Within r2SCAN meta-GGA, the (100) surface of SiSn [Pmna] (8.3 Å film, hydrogen-capped) is found to have a slab thickness between the outermost non-H nuclei of 6.630 angstrom and a minimum interatomic distance excluding H atoms of 2.356 angstrom.